{"formula": "Ge, doped with 10^20.47 cm⁻³ Ga, grown at 900 °C", "xc": "VASP (PBEsol with hybrid band edges)", "log10 of the free hole concentration p in cm⁻³": 20.47, "acceptor level measured from the valence-band edge [eV]": 0.00817}
{"formula": "aluminum-doped 4H-SiC with a doping concentration of 10^17.8 cm⁻³, grown at 1550 °C, an anion share of 1 and a hydrogen pressure of 10^−1 bar", "xc": "Our DFT code (r2SCAN)", "remark": "hydrogen from H2 or its compound with the anion, whichever gives it the lower chemical potential", "log10 of the free hole concentration p in cm⁻³": 17.31, "log10 concentration at the solubility limit (at./cm³)": 20.00, "dopant supersaturation [eV]": -1.41}
{"formula": "ZnTe with 3% CdTe, doped with 10^20.2 cm⁻³ As, grown at 1000 °C with anion share 0.25", "xc": "VASP (PBEsol with hybrid band edges)", "log10 of the free hole concentration p in cm⁻³": 20.01, "log10 of the compensating charge concentration in cm⁻³": 19.69, "dopant supersaturation [eV]": 0.312}
{"formula": "GaAs doped to 10^19.3 cm⁻³ with zinc, grown at 720 °C in 10^−1 bar of hydrogen with the anion chemical potential a fraction 0.45 of the way from the anion-poor to the anion-rich limit, and subsequently annealed at 550 °C", "xc": "Our DFT code (r2SCAN)", "log10 of the free hole concentration p in cm⁻³": 19.30, "acceptor level measured from the valence-band edge [eV]": 0.0222, "dopant supersaturation [eV]": -0.536}
{"formula": "10^19.42 cm⁻³ Ta-doped MoS₂ from growth at 1100 °C and anion share 1", "xc": "VASP (PBEsol with hybrid band edges)", "log10 of the free hole concentration p in cm⁻³": 18.12, "acceptor level measured from the valence-band edge [eV]": 0.190, "log10 concentration at the solubility limit (at./cm³)": 20.47, "dopant supersaturation [eV]": -0.571}
{"formula": "crystal of WSe₂ grown under hydrogen at 10^0 bar, anion share 0.35 and a temperature of 1100 °C, with tantalum doping of 10^20.7 per cm³", "xc": "VASP (PBEsol with hybrid band edges)", "log10 of the free hole concentration p in cm⁻³": 20.66, "acceptor level measured from the valence-band edge [eV]": 0.158, "log10 concentration at the solubility limit (at./cm³)": 20.92, "dopant supersaturation [eV]": -0.120}
{"formula": "cadmium-doped CuInSe₂ with a dopant concentration of 10^20.1 cm⁻³, grown at 950 °C with anion and copper shares of 0.95 and 1 respectively", "xc": "HSE (33% exact exchange) defect energies with mass action", "log10 of the free hole concentration p in cm⁻³": 19.89, "log10 of the compensating charge concentration in cm⁻³": 19.59, "dopant supersaturation [eV]": -0.163}
{"formula": "AlAs with 45% GaAs, doped with 10^20 cm⁻³ Be, grown at 800 °C with anion share 0.5", "xc": "VASP (PBEsol)", "log10 of the free hole concentration p in cm⁻³": 20.00, "log10 concentration at the solubility limit (at./cm³)": 20.22, "dopant supersaturation [eV]": -0.104}
{"formula": "magnesium-doped CuScO₂ with a dopant concentration of 10^20.2 cm⁻³, grown at 1100 °C with anion and copper shares of 0.7 and 0.5 respectively", "xc": "HSE06 defect energies in mass-action equilibrium", "log10 of the free hole concentration p in cm⁻³": 19.30, "log10 of the compensating charge concentration in cm⁻³": 17.8, "dopant supersaturation [eV]": 0.0591}
{"formula": "ZnTe doped with arsenic (10^20.6 atoms/cm³) and indium (10^20.5 atoms/cm³) and grown in 10^0 bar of hydrogen at 1000 °C and anion share 0.25", "xc": "VASP (PBEsol)", "log10 of the free hole concentration p in cm⁻³": 19.91, "log10 concentration at the solubility limit (at./cm³)": 20.78, "dopant supersaturation [eV]": -0.185}
{"formula": "GaP–InP alloy (45% InP) doped with Zn to 10^15.15 cm⁻³, grown at 475 °C, anion share 0.55 and a hydrogen partial pressure of 10^−1 bar, with a post-growth anneal at 475 °C", "xc": "VASP (PBEsol with hybrid band edges)", "log10 of the free hole concentration p in cm⁻³": 15.15, "dopant supersaturation [eV]": -0.695}
{"formula": "4H-SiC, doped with 10^19.3 cm⁻³ Al, grown at 2175 °C with anion share 1 and 10^−1 bar of hydrogen", "xc": "Our DFT code (r2SCAN)", "remark": "hydrogen from H2 or its compound with the anion, whichever gives it the lower chemical potential", "log10 of the free hole concentration p in cm⁻³": 18.54, "acceptor level measured from the valence-band edge [eV]": 0.160, "dopant supersaturation [eV]": -1.24}
{"formula": "10^19 cm⁻³ Nb-doped MoSe₂ from growth at 1100 °C and anion share 0.85", "xc": "VASP (PBEsol with hybrid band edges)", "log10 of the free hole concentration p in cm⁻³": 18.06, "acceptor level measured from the valence-band edge [eV]": 0.147, "log10 concentration at the solubility limit (at./cm³)": 20.66, "dopant supersaturation [eV]": -0.949}
{"formula": "BP doped to 10^17.15 cm⁻³ with beryllium, grown at 900 °C in 10^−3 bar of hydrogen with the anion chemical potential a fraction 0 of the way from the anion-poor to the anion-rich limit, and subsequently annealed at 575 °C", "xc": "VASP (PBEsol)", "log10 of the free hole concentration p in cm⁻³": 17.08, "acceptor level measured from the valence-band edge [eV]": 0.0710, "dopant supersaturation [eV]": -0.580}
{"formula": "Be-doped (10^19 cm⁻³) BP alloyed with 15% BAs and grown at 880 °C with an anion share of 1", "xc": "VASP (PBEsol with hybrid band edges)", "log10 of the free hole concentration p in cm⁻³": 18.80, "log10 of the compensating charge concentration in cm⁻³": 16.01, "log10 concentration at the solubility limit (at./cm³)": 17.77, "dopant supersaturation [eV]": 0.554}
{"formula": "SnS, doped with 10^16.4 cm⁻³ Na, grown at 700 °C with anion share 1", "xc": "VASP (PBEsol with hybrid band edges)", "log10 of the free hole concentration p in cm⁻³": 19.87, "log10 concentration at the solubility limit (at./cm³)": 20.55, "dopant supersaturation [eV]": -1.01}
{"formula": "magnesium-doped CuGaO₂ with a dopant concentration of 10^20.45 cm⁻³, grown at 1100 °C with anion and copper shares of 0.66 and 1 respectively", "xc": "Our DFT code (r2SCAN)", "log10 of the free hole concentration p in cm⁻³": 20.22, "dopant supersaturation [eV]": -0.659}
{"formula": "10^19.87 cm⁻³ P-doped ZnTe from growth at 1000 °C and anion share 0.2", "xc": "VASP (PBEsol with hybrid band edges)", "log10 of the free hole concentration p in cm⁻³": 19.77, "acceptor level measured from the valence-band edge [eV]": 0.0447, "log10 of the compensating charge concentration in cm⁻³": 19.17, "dopant supersaturation [eV]": 0.226}
{"formula": "Ga-doped Si with a doping level of 10^16 cm⁻³ and a growth temperature of 1200 °C", "xc": "VASP (PBEsol)", "log10 of the free hole concentration p in cm⁻³": 16.25}
{"formula": "GaP doped to 10^17.7 cm⁻³ with beryllium, grown at 700 °C in 10^−2 bar of hydrogen with the anion chemical potential a fraction 0.45 of the way from the anion-poor to the anion-rich limit, and subsequently annealed at 500 °C", "xc": "VASP (PBEsol with hybrid band edges)", "log10 of the free hole concentration p in cm⁻³": 17.64, "acceptor level measured from the valence-band edge [eV]": 0.0392, "dopant supersaturation [eV]": -0.441}
{"formula": "InAs–GaAs alloy (47% GaAs) doped with Zn to 10^16.1 cm⁻³, grown at 750 °C, anion share 0.2 and a hydrogen partial pressure of 10^−1 bar, with a post-growth anneal at 400 °C", "xc": "HSE (33% exact exchange) defect energies with PBEsol corrections in mass action", "log10 of the free hole concentration p in cm⁻³": 16.10}
{"formula": "4H-SiC with aluminum and germanium doping concentrations of 10^20.3 and 10^19.8 cm^-3, respectively, grown at 1400 °C and anion share 1", "xc": "VASP (PBEsol with hybrid band edges)", "log10 of the free hole concentration p in cm⁻³": 16.99, "log10 of the compensating charge concentration in cm⁻³": 19.18, "dopant supersaturation [eV]": 0.660}
{"formula": "ZnTe doped to 10^18.2 cm⁻³ with phosphorus, grown at 250 °C in 10^−1 bar of hydrogen with the anion chemical potential a fraction 0.23 of the way from the anion-poor to the anion-rich limit, and subsequently annealed at 250 °C", "xc": "Our DFT code (r2SCAN)", "log10 of the free hole concentration p in cm⁻³": 18.05, "dopant supersaturation [eV]": -0.153}
{"formula": "10^18.93 cm⁻³ Na-doped SnSe from growth at 500 °C and anion share 1", "xc": "Our DFT code (r2SCAN)", "log10 of the free hole concentration p in cm⁻³": 20.02, "acceptor level measured from the valence-band edge [eV]": 0.00104, "log10 of the compensating charge concentration in cm⁻³": 13.73, "dopant supersaturation [eV]": -0.321}
{"formula": "10^17 cm⁻³ Se-doped CuI from growth at 200 °C and anion share 0.77", "xc": "VASP (PBEsol with hybrid band edges)", "log10 of the free hole concentration p in cm⁻³": 18.66, "log10 of the compensating charge concentration in cm⁻³": 16.87, "dopant supersaturation [eV]": 0.0748}
{"formula": "WS2 with 50% WSe2, doped with 10^19.8 cm⁻³ Nb, grown at 900 °C with anion share 0.7", "xc": "VASP (PBEsol with hybrid band edges)", "log10 of the free hole concentration p in cm⁻³": 18.82, "dopant supersaturation [eV]": -0.466}
{"formula": "InP doped to 10^17.05 cm⁻³ with cadmium, grown at 800 °C in 10^−4 bar of hydrogen with the anion chemical potential a fraction 0.7 of the way from the anion-poor to the anion-rich limit, and subsequently annealed at 600 °C", "xc": "VASP (PBEsol)", "log10 of the free hole concentration p in cm⁻³": 17.03, "acceptor level measured from the valence-band edge [eV]": 0.0348, "log10 of the compensating charge concentration in cm⁻³": 14.62, "dopant supersaturation [eV]": -0.676}
{"formula": "WSe2 with 15% MoSe2, doped with 10^20.67 cm⁻³ Nb, grown at 1075 °C with anion share 0.5", "xc": "VASP (PBEsol with hybrid band edges)", "log10 of the free hole concentration p in cm⁻³": 20.67, "acceptor level measured from the valence-band edge [eV]": 0.141, "log10 concentration at the solubility limit (at./cm³)": 20.83, "dopant supersaturation [eV]": -0.102}
{"formula": "GaSb doped to 10^18.85 cm⁻³ with zinc, grown at 625 °C in 10^−3 bar of hydrogen with the anion chemical potential a fraction 1 of the way from the anion-poor to the anion-rich limit, and subsequently annealed at 500 °C", "xc": "VASP (PBEsol with hybrid band edges)", "log10 of the free hole concentration p in cm⁻³": 18.85, "acceptor level measured from the valence-band edge [eV]": 0.0107, "log10 concentration at the solubility limit (at./cm³)": 20.45, "dopant supersaturation [eV]": -0.725}
{"formula": "Be-doped (10^16.87 cm⁻³) GaAs alloyed with 40% GaP and grown at 770 °C with an anion share of 0.5", "xc": "HSE (33% exact exchange) defect energies in mass action", "log10 of the free hole concentration p in cm⁻³": 16.85}
{"formula": "10^17.9 cm⁻³ Zn-doped GaSe from growth at 900 °C and anion share 0.7", "xc": "Our DFT code (r2SCAN)", "log10 of the free hole concentration p in cm⁻³": 17.22, "dopant supersaturation [eV]": -0.362}
{"formula": "Zn-doped (10^18.5 cm⁻³) AlSb alloyed with 30% GaSb and grown at 520 °C with an anion share of 0.5", "xc": "Our DFT code (r2SCAN)", "log10 of the free hole concentration p in cm⁻³": 18.50, "dopant supersaturation [eV]": -0.627}